Calculated properties

formula; space group; system; functional; result
NaV(NH3)O3; P6_3; -; r2SCAN + SOC; "valence-band spin-splitting energy 0.00 meV; spin splitting of the conduction band 1 meV"
PSe; P2_1/c; at 300 K; r2SCAN+rVV10; "50% quantile of the κ_L-weighted phonon frequency distribution for a 100 nm grain size 33 1/cm; 90% quantile of the κ_L-weighted phonon frequency distribution for a 100 nm grain size 132 1/cm"
cubic LaAlO3(110) on a ferroelectric orthorhombic ZrO2(110) substrate; -; -; r2SCAN+rVV10; "work of separation (WoS) 2.18 J/m2; minimum distance across the interface d_min 2.07 Å; interface dipole potential step ΔV 1.05 eV"
Ba10Bi3Sb3; P-62m; -; r2SCAN+rVV10; "bulk modulus divided by modulus of rigidity 1.83; longitudinal sound velocity 2.90 km s⁻¹; S-wave velocity V_S 1.63 km s⁻¹; average sound velocity 1.82 km s⁻¹; Debye temperature θ_D 154 K; κ_ph,min 0.28 W/(m·K)"
Mg3ZnGa12; P4/mmm; -; r²SCAN; "lightness (L*) 96; CIE a* 0.00; yellowness (b*) 0.00; CIELAB chroma C* 0.00"
Sr2Pd3Sn4; Fmmm; -; r²SCAN; "bare Drude plasma energy 3.85 eV; unscreened plasma energy (minimum over polarisation directions) 3.48 eV; lowest-energy plasmon 12.24 eV; localised surface plasmon Q factor (−ε_1/ε_2) for 633 nm light 0.24; solar absorptance α_s (opaque) 40 %; visible transmittance T_vis at a film thickness of 10 nm 25 %"
AcTeCl; P4/nmm; -; r2SCAN+rVV10; "Bader partial charge averaged over Ac sites 2.05 e; Bader partial charge averaged over Te sites -1.24 e; Bader partial charge averaged over Cl sites -0.80 e"
Sr2CoMoO6; P2_1/c; -; r2SCAN+U shifted to the HSE06 gap; "computed excess of the optical onset over the energy gap 0.28 eV; E_onset (direct absorption, α = 10/μm) 3.06 eV; 589 nm absorption coefficient due to k-conserving transitions 0.00 per μm; limiting efficiency of a 0.5-micrometre-thick solar cell based on the direct absorption spectrum 5.8 %"
Cr3PdN; R-3m; nickel-for-palladium substitution (Ni_Pd), 1 in 7; PBEsol+DMFT; "largest long-lived d-shell local moment in the paramagnetic state 1.040 Bohr magnetons; instantaneous d-shell moment (maximum over sites) 2.324 Bohr magnetons"
Sr2AuGe; P21/m; -; r²SCAN; "lightness (L*) 75; CIE a* 3; yellowness (b*) 10; CIELAB chroma C* 10"
RaSrAl4O8; Imm2; -; r²SCAN; "electron effective mass m_e* along the c direction 0.39 mₑ; m_e*[010] 0.39 mₑ; conduction-band effective mass along a 0.42 mₑ"
Ba3Si2As4; C2/c; P on As's site, site 8f at 0.25 0.2 0.29; r2SCAN+rVV10 with HSE06 band edges; "trap level E_t − E_v (0/+) 0.01 eV; donor ionization energy (0/+) 1.31 eV"